{"formula": "C4H4BrCu3N6", "sg": "P-1, #2", "xc": "r²SCAN+rVV10", "H 1s orbital occupancy per atom": 0.6, "mean energy of the filled hydrogen 1s states measured from the valence band edge [eV]": -7.80, "Br 4p orbital occupancy per atom": 5.7, "mean energy of the filled bromine 4p states measured from the valence band edge [eV]": -2.84}
{"formula": "Ba2InZn2", "sg": "C2/m, #12", "xc": "r²SCAN", "Ba 5p orbital occupancy per atom": 6.0, "DOS-weighted average of E − EF over occupied Ba 5p states [eV]": -14.14, "Zn 3d orbital occupancy per atom": 10, "DOS-weighted average of E − EF over occupied Zn 3d states [eV]": -7.15, "In 5s orbital occupancy per atom": 1.7, "DOS-weighted average of E − EF over occupied In 5s states [eV]": -5.13}
{"formula": "ScRh2Si", "sg": "Cmcm", "xc": "r²SCAN", "Sc 3d orbital occupancy per atom": 1.8, "DOS-weighted average of E − EF over occupied Sc 3d states [eV]": -2.44, "Rh 4d orbital occupancy per atom": 8.4, "DOS-weighted average of E − EF over occupied Rh 4d states [eV]": -2.88, "Si 3p orbital occupancy per atom": 2.7, "DOS-weighted average of E − EF over occupied Si 3p states [eV]": -4.22}
{"formula": "NH4NaS", "sg": "R-3m", "xc": "r²SCAN+rVV10", "N 2p orbital occupancy per atom": 4.2, "mean energy of the filled nitrogen 2p states measured from the valence band edge [eV]": -7.94, "H 1s orbital occupancy per atom": 0.5, "mean energy of the filled hydrogen 1s states measured from the valence band edge [eV]": -8.14, "S 3p orbital occupancy per atom": 5.2, "mean energy of the filled sulfur 3p states measured from the valence band edge [eV]": -0.45}
{"formula": "GePd2Sc2", "sg": "C2/c, #15", "xc": "r²SCAN", "Ge 4p orbital occupancy per atom": 3.3, "DOS-weighted average of E − EF over occupied Ge 4p states [eV]": -3.02}
{"formula": "Se3Si2TeY6", "sg": "C2/m, #12", "xc": "r²SCAN+rVV10", "Te 5p orbital occupancy per atom": 4.5, "DOS-weighted average of E − EF over occupied Te 5p states [eV]": -4.27, "Se 4p orbital occupancy per atom": 4.7, "DOS-weighted average of E − EF over occupied Se 4p states [eV]": -4.61}
{"formula": "C24H30N4NiO2", "sg": "P-1", "xc": "r²SCAN+rVV10", "C 2p orbital occupancy per atom": 2.8, "mean energy of the filled carbon 2p states measured from the valence band edge [eV]": -5.69, "O 2p orbital occupancy per atom": 4.7, "mean energy of the filled oxygen 2p states measured from the valence band edge [eV]": -5.19}
{"formula": "Ga2PdRh3", "sg": "Pmc21, #26", "xc": "r²SCAN", "Ga 4p orbital occupancy per atom": 2.0, "DOS-weighted average of E − EF over occupied Ga 4p states [eV]": -3.90}
{"formula": "RbMgHgBr5", "sg": "C2/c", "xc": "r²SCAN+rVV10", "Rb 4p orbital occupancy per atom": 6.0, "mean energy of the filled rubidium 4p states measured from the valence band edge [eV]": -9.07, "Hg 5d orbital occupancy per atom": 10, "mean energy of the filled mercury 5d states measured from the valence band edge [eV]": -5.51, "Br 4p orbital occupancy per atom": 5.7, "mean energy of the filled bromine 4p states measured from the valence band edge [eV]": -1.31}
{"formula": "O3SnTl2", "sg": "Pnma, #62", "xc": "r²SCAN", "Tl 6s orbital occupancy per atom": 1.6, "mean energy of the filled thallium 6s states measured from the valence band edge [eV]": -3.76, "Tl 6p orbital occupancy per atom": 0.9, "mean energy of the filled thallium 6p states measured from the valence band edge [eV]": -3.23, "Sn 5s orbital occupancy per atom": 0.7, "mean energy of the filled tin 5s states measured from the valence band edge [eV]": -6.95}
{"formula": "LaMn3Ge2", "sg": "P63/mmc", "xc": "r²SCAN", "La 5d orbital occupancy per atom": 2.2, "DOS-weighted average of E − EF over occupied La 5d states [eV]": -2.30, "La 4f orbital occupancy per atom": 0.2, "DOS-weighted average of E − EF over occupied La 4f states [eV]": -1.52, "Mn 3d orbital occupancy per atom": 5.6, "DOS-weighted average of E − EF over occupied Mn 3d states [eV]": -3.34}
{"formula": "Ca2H6Os", "sg": "Fm-3m, #225", "xc": "r²SCAN", "Os 5d orbital occupancy per atom": 7.6, "mean energy of the filled osmium 5d states measured from the valence band edge [eV]": -1.04, "H 1s orbital occupancy per atom": 1.3, "mean energy of the filled hydrogen 1s states measured from the valence band edge [eV]": -3.15}
{"formula": "MnO6Sn2", "sg": "P42/mnm, #136", "xc": "r²SCAN+U", "Mn 3d orbital occupancy per atom": 4.7, "mean energy of the filled manganese 3d states measured from the valence band edge [eV]": -4.23, "Sn 5s orbital occupancy per atom": 0.6, "mean energy of the filled tin 5s states measured from the valence band edge [eV]": -6.84, "Sn 5p orbital occupancy per atom": 0.8, "mean energy of the filled tin 5p states measured from the valence band edge [eV]": -4.26}
{"formula": "C16H13BrN2O2", "sg": "P-1, #2", "xc": "r²SCAN+rVV10", "C 2p orbital occupancy per atom": 2.7, "mean energy of the filled carbon 2p states measured from the valence band edge [eV]": -4.61, "H 1s orbital occupancy per atom": 0.7, "mean energy of the filled hydrogen 1s states measured from the valence band edge [eV]": -5.08, "O 2p orbital occupancy per atom": 4.6, "mean energy of the filled oxygen 2p states measured from the valence band edge [eV]": -3.31}
{"formula": "Ge2Pd", "sg": "Pnnm, #58", "xc": "r²SCAN", "Pd 4d orbital occupancy per atom": 9.2, "DOS-weighted average of E − EF over occupied Pd 4d states [eV]": -3.83, "Ge 4s orbital occupancy per atom": 1.5, "DOS-weighted average of E − EF over occupied Ge 4s states [eV]": -8.27, "Ge 4p orbital occupancy per atom": 2.5, "DOS-weighted average of E − EF over occupied Ge 4p states [eV]": -3.32}
{"formula": "Fe2PdO5", "sg": "C2/c", "xc": "r²SCAN+U", "Fe 3d orbital occupancy per atom": 5.7, "mean energy of the filled iron 3d states measured from the valence band edge [eV]": -5.64, "Pd 4d orbital occupancy per atom": 7.8, "mean energy of the filled palladium 4d states measured from the valence band edge [eV]": -3.86, "O 2p orbital occupancy per atom": 5.0, "mean energy of the filled oxygen 2p states measured from the valence band edge [eV]": -3.22}